crystal & space group & functional & perceptual lightness L* & CIE a* & b* (CIELAB color) & CIELAB chroma C* \\
\hline
Bi₂RhLa & P4/nmm & r2SCAN+rVV10 & 74 & 2 & 1 & 2 \\
PtNbTi₂N & P4/mmm & DFT (r2SCAN) & 79 & -1 & 5 & 5 \\
SnIrLu & P-62m & DFT (r2SCAN) & 70 & -1 & -9 & 9 \\
PtPdZr₄ & P4/mcc & DFT (r2SCAN) & 81 & 0.00 & 6 & 6 \\